Computed values

compound  space group  case  theory  remark  result
rhombohedral AgSe  R-3m  (0001) facet  DFT-r2SCAN  -  workfunction 5.9 eV
periclase (magnesium oxide)  -  magnesium-site boron  DFT-HSE06  shallow levels aren't counted  most positive stable net charge 1 e
trigonal In6Rh2Pt  P-3m1  -  DFT-r2SCAN  -  density of states N(E) averaged over approximately EF ± 0.2 eV 0.482 states/eV per atom
C18H12F4MnN2O6  P-1  -  r²SCAN+rVV10  -  hole eff. mass (in-plane) 20 m₀; effective hole mass for density of states calculations 12 m₀; effective DOS Nv (T = 300 K) 1e+21 cm^-3; valence-band separation Ev1 − Ev2 within the VBM spin channel 0.18 eV; depth of the opposite-spin valence-band top below the VBM 1.80 eV